Calculated properties

r2SCAN+SOC gives In₂ScAg₃Se₆ [C2/m, No. 12] a unit cell volume of 657.2 Å³ and a number of formula units Z of 2.
GGA-PBEsol gives Ti2Co [I4/mcm] a unit cell volume (Z = 4) of 172.2 Å³.
GGA-PBEsol predicts that Y₃O₂ [P6₃/mmc, No. 194] has a unit cell volume (Z = 2) of 213.9 Å³.
r²SCAN predicts that Sc2TiNi9 [P4/mmm] has a unit cell volume (12 atoms) of 144.4 Å³.
GGA-PBE gives PF4Br [P4/nmm] a unit cell volume of 232.8 Å³ and a number of atoms in the cell of 12.
r²SCAN gives VTaTi₂C₄ [P2/m, No. 10] a unit cell volume of 80.88 Å³ and a number of formula units Z of 1.
r²SCAN gives orthorhombic perovskite SnSrO₃ [Pnma, No. 62] a unit cell volume (20 atoms) of 265.2 Å³.
r²SCAN predicts that BaCaZn [P4/nmm] has a unit cell volume of 217.2 Å³ and a number of atoms in the cell of 6.
r2SCAN+SOC predicts that Ga₂B₂As₂PSb [P2, No. 3] has a unit cell volume (Z = 1) of 148.5 Å³.
GGA-PBEsol gives α-Sr a unit cell volume of 207.4 Å³ and a number of atoms in the cell of 4.
r²SCAN predicts that Co₄NiTe₁₀ [Pnnm, No. 58] has a unit cell volume of 680.7 Å³ and a number of atoms in the cell of 30.
r²SCAN predicts that Sr₅P₂O₂ [P4/mmm, No. 123] has a unit cell volume (Z = 1) of 231.2 Å³ and a volume per atom of 25.69 Å³.